Calculated properties

formula, space group, system, theory, cleaving energy [J/m^2]
Y2GeCl2, R-3m, "sheet, 3 layers", rVV10, 0.3